Simulation summary

AgMnHF$_{6}$ (space group P1) by r²SCAN+U => calculated direct band gap 0.26 eV
RhZnGa$_{2}$ (space group Cmcm) by r2SCAN meta-GGA => number of electrons in occupied 4p states per Ga atom 2.3, Ga 4p-band center vs. E$_{F}$ (occupied states) -3.97 eV
Ti4GeBCP (space group P3m1), 1 + 1 superlattice by PET-OMat-S (machine-learned potential) => formation energy per atom -0.8 eV atom⁻¹
MgMoO4·H2O (space group P-1), interstitial H by r²SCAN with HSE06 band edges => zero-phonon line for hole capture in charge state 0 4.24 eV, d$_{FC}$ (hole capture, initial charge state 0) 1.35 eV, average phonon energy for hole capture in charge state 0 93 meV, lower bound on the electron–phonon coupling strength (Huang–Rhys S) for hole capture at defect charge 0 14.6, classical hole capture barrier from the configuration coordinate diagram (initial charge 0) 1.53 eV, PL peak position for radiative hole capture by the 0 charge state 2.88 eV